Formula; Space group; System; expt.; Theory; Remark; Result
clinoenstatite-type magnesium metagermanate; -; Ge antisite on the Mg site, at (0, 0.09, 0.25) on a 4e lattice site; -; r2SCAN with HSE06 band edges; further charges may be stable; "transition level above valence band (+2/0) 3.36 eV; transition level below conduction band (+2/0) 1.23 eV"
CaNiPt3S5O3; Cm; -; -; HSE; not the ground state; largest spin moment on one atom 1.571 μB
zircon-type samarium arsenate; -; at 600 kelvin; -; r²SCAN; -; "lattice thermal conductivity (a) 4.9 W/(m K); lattice thermal conductivity (b) 4.9 W/(m K); lattice thermal conductivity (c) 6.3 W/(m K)"
clinopyroxene zinc metasilicate; C2/c, monoclinic; -; -; r²SCAN; -; "electrons per atom (filled shells, Zn 3d) 9.9; band centre from the valence band top (filled shells, Zn 3d) -3.92 eV; electrons per atom (filled shells, Si 3p) 0.9; band centre from the valence band top (filled shells, Si 3p) -4.61 eV; electrons per atom (filled shells, O 2p) 5.2; band centre from the valence band top (filled shells, O 2p) -2.88 eV"
NH4BeF3 (ammonium trifluoroberyllate); P21/c, monoclinic; mobile electrons; -; r2SCAN with spin–orbit coupling; -; "Seebeck coefficient at 600 K (doping 1e+18 per cm³) -521 μV/K; Seebeck coefficient at 600 K (doping 1e+19 per cm³) -324 μV/K; Seebeck coefficient at 600 K (doping 1e+20 per cm³) -145 μV/K"
ZnTe; F-43m; (100) surface, ending in half a plane of Zn over Te, from the bulk band edges; ZnTe (F-43m): surface ionisation energy = 5.79 eV; HSE; -; surface ionization energy 5.40 eV
K2NiF4-type Ca2SiO4; I4/mmm; interstitial H; -; HSE; -; "transition level above valence band (+1/-1) 3.51 eV; transition level below conduction band (+1/-1) 2.62 eV"
KCuSe; P63/mmc; -; -; r²SCAN; -; mean longitudinal polar phonon 22 meV
Sn2AsSe; R-3m, rhombohedral; -; -; SCAN+rVV10; -; "density of states within about 0.2 eV of the Fermi level 0.529 states/eV per atom; mean Fermi velocity 7.076 10⁵ m/s"
AlGa3P4; P-43m, cubic; Si on the Ga site, under the most favorable growth conditions for the defect; -; r2SCAN with HSE06 band edges; further charges may be stable; formation energy with Fermi level in mid gap 0.16 eV
LaYTaNbO8; C2; -; -; HSE; -; energy of formation -3.38 eV per atom
TiRu (110) (Pm-3m)/Al2O3 (100) (C2/m); -; -; -; r2SCAN+rVV10; -; "shortest distance across 2.19 Å; interface dipole 1.35 eV"
Pt4Pd7Ni; P-3m1, trigonal; -; -; r²SCAN; -; "states at the Fermi level per eV per atom of its element (Ni 3d) 0.37; states at the Fermi level per eV per atom of its element (Pd 4d) 1.34; states at the Fermi level per eV per atom of its element (Pt 5d) 1.35"
AgBa2Si; -; film with its surfaces parallel to the (11-20) planes, film thickness ~9 Å, plane indexed on the ordered lattice, Cu replacing the outermost Ag atoms; -; GGA-PBEsol; -; work function 2.50 eV
GaZnCo2; I4/mmm, tetragonal; -; -; r²SCAN; -; "largest atomic moment 1.16 μB; magnetisation 0.00 T; size of the spin polarisation at Fermi level 0.00 %; lead of parallel spins over the best other order -31.1 meV per magnetic atom"
LaZr2NbO8; I-4; -; -; SevenNet-0+D3(BJ) (machine-learned potential); -; energy of formation -3.23 eV per atom
InAlPSb; P-4m2; -; -; B3LYP; -; computed smallest direct gap 1.204 eV
SnCa2Te3; Immm, orthorhombic; mobile electrons; -; HSE06 with spin–orbit coupling; -; "highest power factor over relaxation time (300 K) 32 ×10¹⁰ W/(m K² s); highest power factor over relaxation time (600 K) 82 ×10¹⁰ W/(m K² s); highest power factor over relaxation time (900 K) 120 ×10¹⁰ W/(m K² s)"
melt-quenched amorphous zinc gallium tungsten oxide (Zn0.78Ga0.12W0.1O1.26); -; -; -; r2SCAN+rVV10; a learned potential made the glass; "Cahill-Pohl minimum thermal conductivity at 300 K 0.89 W/(m K); Cahill-Pohl minimum thermal conductivity at high temperature 0.98 W/(m K); longitudinal speed of sound 4.73 km/s; transverse speed of sound 2.32 km/s"
Pd4S; P-421c; -; -; PBEsol+DMFT at 600 K with a fixed double counting, paramagnetic; -; "paramagnet's gap by DMFT 0.0 eV; mass enhancement by DMFT 1.09; electronic heat capacity coefficient γ by DMFT, per formula unit 6.3 mJ/(mol K²); largest instantaneous local moment along one axis by DMFT 0.71 μB; paramagnet's largest lasting local moment along one axis by DMFT 0.00 μB"
MnZr2Mg; P4/mmm, tetragonal; -; -; r²SCAN; -; "plasma frequency 4.29 eV; rms Fermi velocity 4.69 ×10⁵ m/s; resistivity times mean free path 13.6 ×10⁻¹⁶ Ω m²; lowest plasma frequency 3.50 eV; highest plasma frequency 4.63 eV; resistivity times mean free path along best axis 11.9 ×10⁻¹⁶ Ω m²"
Y2Ir4GaSi3; P-4m2; -; -; r²SCAN; -; "reflectance (450 nm) 49 %; reflectance (550 nm) 50 %; reflectance (633 nm) 55 %; reflectance (650 nm) 54 %"
CoCrO3; R-3; temperature: 300; -; r²SCAN; -; "share of the heat-carrying phonons' scattering that is by four-phonon collisions at 300 K by the Boltzmann equation in r2SCAN 1.5 %; free path beyond which half of the heat is carried at 300 K by the Boltzmann equation in r2SCAN 121.3 nm"
Zn2CaAs2; P-3m1, trigonal; (11-20) surface plane; -; r²SCAN; -; adsorption energy of whole H2 in r2SCAN -0.13 eV